Simulation summary

Crystal & Symmetry & Case & Method & Result \\
\hline
Fe2GaGe3La2 & No. 1 & u: 5.4, j: 0.68, double counting: fixed, bands: r2scan, kelvin: 500 & r2SCAN+DMFT at 500 K with U = 5.4 eV, J = 0.68 eV and a fixed double counting, paramagnetic & energy gap from paramagnetic DMFT 0.0 eV; largest long-lived local moment along one axis in paramagnetic DMFT 0.76 Bohr magnetons; largest DMFT instantaneous local moment m_inst along the spin quantisation axis 1.92 Bohr magnetons \\
Pd2Si2Y & No. 139 & - & r²SCAN & median phonon energy weighted by contribution to the resistivity at 77 K 13 meV \\
Ge4V3Zr2 & No. 14 & - & r²SCAN & mean Bader effective charge QB of Zr 1.41 e; mean Bader effective charge QB of V 0.84 e; mean Bader effective charge QB of Ge -1.33 e \\
BeZnS2 & P3m1 & -3% uniaxial strain along [1-100] & WC & mean atomic volume 16.5 Å^3/atom \\